| Compound | Space group | Theory | Average effective mass of the heavier carrier [mₑ] |
|---|---|---|---|
| HgCdAsBr | Pmma | r2SCAN+rVV10 | 0.51 |